Simulation summary

- NdCo₉Si₄ (neodymium cobalt silicide) (space group I4/mcm, #140): DFT-r2SCAN unit cell volume (56 atoms) 684.9 Å³
- NaTi(HF2)F4 (space group P-1): DFT-r2SCAN unit cell volume 126.9 Å³, number of formula units Z 1